Calculated properties

- monoclinic TaNb₃Pt (Cm): PET-OMat-S (machine-learned potential) volume of the conventional unit cell 176.0 Å³, number of formula units Z 2
- monoclinic Ti₃Mo₂C₅ (C2/m): r2SCAN+SOC volume of the conventional unit cell 202.6 Å³, number of atoms in the cell 20
- rhombohedral Ti₂Fe₃Sb₂ (R3m): DFT-r2SCAN volume of the conventional unit cell (hexagonal axes) 320.2 Å³, number of formula units Z 3, volume per atom 15.25 Å³
- Ca3HgZn2Te6 (P3m1): DFT (LDA) volume of the conventional unit cell 415.9 Å³, number of atoms in the cell 12, volume per atom 34.66 Å³
- monoclinic GeSeH₂ (Cm): rev-vdW-DF2 volume of the conventional unit cell 175.3 Å³, number of atoms in the cell 8, volume per atom 21.91 Å³
- monoclinic YGaSc₄Al₄N₁₀ (C2): PET-MAD-S 1.6+D3(BJ) (machine-learned potential) volume of the conventional unit cell 405.3 Å³, number of atoms in the cell 40
- rhombohedral TlGeCl₃ (R3m): r2SCAN+rVV10 volume of the conventional unit cell (hexagonal axes) 446.6 Å³, number of atoms in the cell 15
- Ruddlesden-Popper Ba2PbO4 (I4/mmm): DFT-PBEsol volume of the conventional unit cell (14 atoms) 246.7 Å³
- double perovskite NaLa₂TaO₆: DFT-r2SCAN volume of the conventional unit cell 277.6 Å³, number of atoms in the cell 20, volume per atom 13.88 Å³
- body-centered cubic Mg: MEAM (force field) volume of the conventional unit cell 45.66 Å³, number of atoms in the cell 2
- 2H-AlP: WC volume of the conventional unit cell (Z = 2) 81.99 Å³
- monoclinic Hf₂Zr₂Zn₂In₅ (Pm): SOGGA11 volume of the conventional unit cell (11 atoms) 241.0 Å³